Computed values

(100) Mn₂Ga₅ surface [P4/mbm] | DFT-r2SCAN | E_surf 1.03 J/m²
GdNpRu₂ [P4/mmm] | DFT-r2SCAN | avg. Bader charge (Gd) 1.32 e | avg. Bader charge (Np) 1.00 e | avg. Bader charge (Ru) -1.16 e
HfSnSb [P4/nmm] | DFT-r2SCAN | avg. Bader charge (Hf) 1.45 e | avg. Bader charge (Sn) -0.51 e | avg. Bader charge (Sb) -0.94 e
K₂SnI₆ [I4/m] | r2SCAN+rVV10 | first-step mass loss due to I release 26.5 %
CsNiO₂ [Pbca] | r2SCAN+U | enthalpy of formation -1.16 eV/atom
Ca₂NiCoO₆ [I4/m] | r2SCAN+U | real part of the relative permittivity at 633 nm 1.3 | imaginary part of the relative permittivity at 633 nm 11
TlVI4 [P-1] | DFT-HSE06 | calculated band gap 0.89 eV
Ca₂AgBiS₄ [Fmm2], V_S center, Wyckoff 8d, x = 0.24, y = 0, z = 0.71, optimal growth conditions for forming this defect | r2SCAN with HSE06 band edges (remark: further charges may be stable) | formation energy in the +2 charge state with the Fermi level at the valence band maximum 0.59 eV | formation energy in the +1 charge state with the Fermi level at the valence band maximum 1.20 eV | formation energy in the 0 charge state with the Fermi level at the valence band maximum 1.75 eV
AuC₄N₃ [Ima2] | r2SCAN+D4 (remark: doubtful: it includes the strain energy of another functional's geometry) | enthalpy of formation 0.51 eV/atom
(112̄0) Sr₂SbBr surface [R3̄m], slab thickness = 9.5 Å | DFT-PBEsol | surface IP 3.78 eV
PdAuBi₂ [P3̄m1] | DFT-r2SCAN | Pd 4d electron count per atom (filled states) 9.3 | centre of gravity of the occupied Pd 4d states with respect to the Fermi energy -3.13 eV | Au 5d electron count per atom (filled states) 9.7 | centre of gravity of the occupied Au 5d states with respect to the Fermi energy -4.59 eV | Bi 6s electron count per atom (filled states) 1.9 | centre of gravity of the occupied Bi 6s states with respect to the Fermi energy -10.94 eV
SmSc₂O₄Cl [P4/mmm] | SOGGA | volume per atom 14.9 Å3/atom
Ca₃PBr₃ [I4₁32] | r2SCAN+rVV10 shifted to the HSE06 gap | refractive index extrapolated to infinite wavelength 2.05 | optical permittivity ε_opt 4.22 | refractive index at a wavelength of 589 nm 2.17 | Abbe's number 11 | direct-transition absorption onset at α = 1 × 10⁴ cm⁻¹ 3.01 eV | calculated absorption onset relative to the band gap 0.13 eV
Hf2Ti2O [P4/mmm], +2% uniaxial strain along [110], other dimensions held | MGGAC | density of states N(E) averaged over approximately EF ± 0.2 eV 0.632 states/eV per atom
TaC₂ [P6/mmm] | rev-vdW-DF2 | enthalpy of formation 1.31 eV/atom
SrO(100) with a SrS₂(100) overlayer | r2SCAN+rVV10 | work of separation 0.510 J/m² | shortest film–substrate distance 2.50 Å | interfacial dipole energy 1.62 eV